Calculated properties

| formula | symmetry | method | result |
|---|---|---|---|
| trigonal Ga2CdBr2Cl6 | #147 | r2SCAN+rVV10 | electrons per atom (filled shells, Cd 4d) 10; band centre from the valence band top (filled shells, Cd 4d) -8.10 eV; electrons per atom (filled shells, Ga 4s) 0.9; band centre from the valence band top (filled shells, Ga 4s) -8.58 eV; electrons per atom (filled shells, Ga 4p) 1.5; electrons per atom (filled shells, Br 4p) 5.3 |
| monoclinic AlCr2V6 | #12 | r2SCAN | electrons per atom (filled shells, V 3d) 4.0; band centre from the Fermi level (filled shells, V 3d) -1.51 eV; electrons per atom (filled shells, Cr 3d) 5.2; band centre from the Fermi level (filled shells, Cr 3d) -1.77 eV; electrons per atom (filled shells, Al 3p) 2.6; band centre from the Fermi level (filled shells, Al 3p) -2.86 eV |
| hexagonal In5Pt6B2 | #189 | r2SCAN | electrons per atom (filled shells, B 2p) 2.5; band centre from the Fermi level (filled shells, B 2p) -5.84 eV |
| tetragonal Ir6FeMg | #123 | r2SCAN | electrons per atom (filled shells, Fe 3d) 6.5; band centre from the Fermi level (filled shells, Fe 3d) -3.55 eV; electrons per atom (filled shells, Ir 5d) 8.0; band centre from the Fermi level (filled shells, Ir 5d) -3.24 eV |
| monoclinic Rh8Ni3 | #12 | r2SCAN | electrons per atom (filled shells, Ni 3d) 8.7; band centre from the Fermi level (filled shells, Ni 3d) -2.21 eV; electrons per atom (filled shells, Rh 4d) 8.2; band centre from the Fermi level (filled shells, Rh 4d) -3.09 eV |
| YAu4In | P4/mmm | r2SCAN | electrons per atom (filled shells, In 5p) 2.2; band centre from the Fermi level (filled shells, In 5p) -4.24 eV |
| hexagonal VMnRbO4 | #173 | r2SCAN+U | electrons per atom (filled shells, Rb 4p) 6.0; band centre from the valence band top (filled shells, Rb 4p) -9.84 eV; electrons per atom (filled shells, Mn 3d) 5.1; band centre from the valence band top (filled shells, Mn 3d) -2.31 eV; electrons per atom (filled shells, V 3d) 3.0; band centre from the valence band top (filled shells, V 3d) -4.17 eV |
| monoclinic Na4KH5 | #12 | r2SCAN | electrons per atom (filled shells, K 3p) 6.0; band centre from the valence band top (filled shells, K 3p) -12.76 eV; electrons per atom (filled shells, H 1s) 1.6; band centre from the valence band top (filled shells, H 1s) -0.70 eV |
| Cs2CdP2O7 | Pnma | r2SCAN | electrons per atom (filled shells, Cs 5p) 6.0; band centre from the valence band top (filled shells, Cs 5p) -6.28 eV; electrons per atom (filled shells, Cd 4d) 9.9; band centre from the valence band top (filled shells, Cd 4d) -6.08 eV; electrons per atom (filled shells, P 3p) 1.1; band centre from the valence band top (filled shells, P 3p) -4.94 eV |
| tetragonal Sn2Cu5Sc | #123 | r2SCAN | electrons per atom (filled shells, Sn 5p) 3.5; band centre from the Fermi level (filled shells, Sn 5p) -3.78 eV |
| tetragonal Sn3Ni12Sc | #123 | r2SCAN | electrons per atom (filled shells, Sn 5p) 3.0; band centre from the Fermi level (filled shells, Sn 5p) -4.57 eV |
| hexagonal BiK2Rb4As | #187 | r2SCAN+rVV10 | electrons per atom (filled shells, Rb 4p) 6.0; band centre from the valence band top (filled shells, Rb 4p) -12.33 eV; electrons per atom (filled shells, K 3p) 6.0; band centre from the valence band top (filled shells, K 3p) -14.81 eV; electrons per atom (filled shells, Bi 6s) 1.8; band centre from the valence band top (filled shells, Bi 6s) -9.00 eV |